{"compound": "Hf₂TeSe₇", "space_group": "No. 6", "method": "PET-OMAD-S (machine-learned potential)", "unit cell volume [Å³]": 244.8, "number of formula units Z": 1}
{"compound": "GdNi₄Ga₂Al", "space_group": "No. 166", "method": "GGA-PBEsol", "unit cell volume (hexagonal axes, Z = 3) [Å³]": 338.3, "volume per atom [Å³]": 14.10}
{"compound": "Y2Mn2Ga2C", "space_group": "C2/m", "method": "PET-OMat-S (machine-learned potential)", "unit cell volume [Å³]": 235.3, "number of atoms in the cell": 14}
{"compound": "TiMoAl4", "space_group": "F222", "method": "EAM (force field)", "unit cell volume [Å³]": 411.3, "number of formula units Z": 4}
{"compound": "Sn₂Ge₂SeS₂Te", "space_group": "No. 6", "method": "rev-vdW-DF2", "unit cell volume [Å³]": 204.9, "number of atoms in the cell": 8, "volume per atom [Å³]": 25.61}
{"compound": "Ru", "space_group": "Im-3m", "method": "GGA-PBEsol", "unit cell volume (2 atoms) [Å³]": 27.49, "volume per atom [Å³]": 13.75}
{"compound": "1T-ZrSe₂", "space_group": "No. 164", "method": "r2SCAN+D3(BJ)", "unit cell volume [Å³]": 76.53, "number of formula units Z": 1}
{"compound": "In₄AlP₃Sb₂", "space_group": "No. 160", "method": "SevenNet-0 (machine-learned potential)", "unit cell volume (hexagonal axes) [Å³]": 873.5, "number of atoms in the cell": 30, "volume per atom [Å³]": 29.12}
{"compound": "Ni₅Rh₂Zn", "space_group": "No. 69", "method": "r²SCAN", "unit cell volume [Å³]": 377.0, "number of atoms in the cell": 32}
{"compound": "SrNiGa₆", "space_group": "No. 123", "method": "MACE-MPA-0 (machine-learned potential)", "unit cell volume [Å³]": 153.8, "number of formula units Z": 1}
{"compound": "Sc₃In₂GaN₆", "space_group": "No. 12", "method": "GGA-PBE", "unit cell volume (24 atoms) [Å³]": 282.8, "volume per atom [Å³]": 11.78}
{"compound": "Li₅TaS₅", "space_group": "No. 12", "method": "GGA-PBE", "unit cell volume [Å³]": 403.2, "number of atoms in the cell": 22}
{"compound": "Li₂HfTeO₆", "space_group": "No. 146", "method": "r²SCAN", "unit cell volume (hexagonal axes) [Å³]": 318.0, "number of atoms in the cell": 30, "volume per atom [Å³]": 10.60}
{"compound": "GaGe", "space_group": "F-43m", "method": "PET-OMAD-S (machine-learned potential)", "unit cell volume [Å³]": 183.6, "number of formula units Z": 4, "volume per atom [Å³]": 22.95}
{"compound": "ZrPd", "space_group": "Cmcm", "method": "DFT-LDA", "unit cell volume (Z = 4) [Å³]": 144.2}
{"compound": "NdGa₃", "space_group": "No. 221", "method": "PET-OMat-S (machine-learned potential)", "unit cell volume (Z = 1) [Å³]": 85.49}
{"compound": "Zr3Ni2Ru", "space_group": "P4/mmm", "method": "r²SCAN", "unit cell volume (Z = 1) [Å³]": 100.1}
{"compound": "TiWRuIr", "space_group": "P4mm", "method": "GGA-PBEsol", "unit cell volume (Z = 1) [Å³]": 59.16}
{"compound": "KHF₂", "space_group": "No. 140", "method": "GGA-PBE", "unit cell volume (Z = 4) [Å³]": 227.7}
{"compound": "PdSiBr₇", "space_group": "No. 2", "method": "r2SCAN+rVV10", "unit cell volume [Å³]": 547.2, "number of atoms in the cell": 18}
{"compound": "Sr₆Ce₂O₉", "space_group": "No. 12", "method": "r²SCAN", "unit cell volume [Å³]": 1155, "number of atoms in the cell": 68, "volume per atom [Å³]": 16.99}
{"compound": "Zr₆MnAu", "space_group": "No. 69", "method": "GGA-PBEsol", "unit cell volume [Å³]": 634.4, "number of atoms in the cell": 32, "volume per atom [Å³]": 19.82}
{"compound": "BaCaVO(PO4)2", "space_group": "P21/c", "method": "r2SCAN+U", "unit cell volume (Z = 4) [Å³]": 730.8, "volume per atom [Å³]": 13.05}
{"compound": "ZrSnS₂Se₂", "space_group": "No. 10", "method": "DFT-LDA", "unit cell volume (6 atoms) [Å³]": 137.9}